Calculated properties

r²SCAN+D4 predicts that BeHgMg2Te4 in R3m has a one-third of the trace of the high-frequency dielectric tensor of 6.754 and an orientationally averaged refractive index in the long-wavelength limit of 2.599. HLE16 predicts that MgCdSi2Sb2P2 in C2 (remark: doubtful) has a one-third of the trace of the high-frequency dielectric tensor of 9.617 and an orientationally averaged refractive index in the long-wavelength limit of 3.101. DFT-PBEsol gives CsRbLi2I4 in Imm2 ((100) biaxial strain, ε = +1%) a one-third of the trace of the high-frequency dielectric tensor of 3.186 and an orientationally averaged refractive index in the long-wavelength limit of 1.785. DFT-PBEsol gives ZnScGaS3Te in P1 a one-third of the trace of the high-frequency dielectric tensor of 7.253 and an orientationally averaged refractive index in the long-wavelength limit of 2.693.